First-principles data

- orthorhombic Pb3O(BO3)F in Pbcm, #57: r²SCAN+rVV10 isochoric heat capacity (50 K) 67.5 J/(mol K), isochoric heat capacity (100 K) 111.6 J/(mol K), isochoric heat capacity (200 K) 153.9 J/(mol K), isochoric heat capacity (298 K) 176.4 J/(mol K), isochoric heat capacity (600 K) 205.2 J/(mol K), isochoric heat capacity (1000 K) 216.9 J/(mol K)
- tetragonal Sc5GaAl2 in I4/mcm, #140: r²SCAN energy above hull 65 meV/atom, cohesive energy 4.18 eV/atom, states at Fermi level 0.90 per eV per atom, unenhanced Sommerfeld coefficient 16.96 mJ/(mol K²), density 3.44 g/cm³
- hexagonal Sr5Pa3O12 in P-62m, #189: r²SCAN energy above hull 0.0 meV/atom, cohesive energy 6.65 eV/atom, states at Fermi level 0.33 per eV per atom, unenhanced Sommerfeld coefficient 15.8 mJ/(mol K²), density 6.77 g/cm³, formation energy with spin-orbit coupling -3.559 eV/atom
- monoclinic Zr4Pt2NiPd in Pm, #6: PBEsol+DMFT electronic heat capacity coefficient γ 14.496 mJ/(mol K²)
- Tl3Mn2NpSe6 in C2/m: r²SCAN+rVV10 energy above hull 13 meV/atom, cohesive energy 3.83 eV/atom, states at Fermi level 0.31 per eV per atom, unenhanced Sommerfeld coefficient 8.8 mJ/(mol K²), density 7.74 g/cm³, formation energy with spin-orbit coupling -0.867 eV/atom
- orthorhombic V2Ni3Pt in Pmm2, #25: r²SCAN energy above hull 47 meV/atom, cohesive energy 5.16 eV/atom, states at Fermi level 0.74 per eV per atom, unenhanced Sommerfeld coefficient 10.50 mJ/(mol K²), density 10.88 g/cm³, formation energy with spin-orbit coupling -0.327 eV/atom
- Pd2AuIn2 in Cmc21: r²SCAN energy above hull 30 meV/atom, cohesive energy 3.73 eV/atom, states at Fermi level 0.32 per eV per atom, unenhanced Sommerfeld coefficient 3.75 mJ/(mol K²), density 11.75 g/cm³, formation energy with spin-orbit coupling -0.449 eV/atom
- tetragonal Ca2NiPtN in P4/mmm, #123: PBEsol+DMFT electronic heat capacity coefficient γ 8.095 mJ/(mol K²)
- V5B2Sb in I4/mcm: r²SCAN energy above hull 93 meV/atom, cohesive energy 5.29 eV/atom, states at Fermi level 0.41 per eV per atom, unenhanced Sommerfeld coefficient 7.76 mJ/(mol K²), density 6.72 g/cm³, formation energy with spin-orbit coupling -0.508 eV/atom
- L10 FePd in P4/mmm: r²SCAN energy above hull 3 meV/atom, cohesive energy 4.50 eV/atom, states at Fermi level 0.61 per eV per atom, unenhanced Sommerfeld coefficient 2.86 mJ/(mol K²), density 9.84 g/cm³
- triclinic Cs8CrO5(N3)3F in P1, #1: a learned potential, harmonic, at constant volume, on a structure that the potential relaxed and DFT didn't harmonic heat capacity at 298 K by a learned potential 480 J/(mol K)
- cubic Y3InN in Pm-3m, #221: r²SCAN, harmonic, at constant volume harmonic heat capacity at 298 K by r2SCAN 114.5 J/(mol K)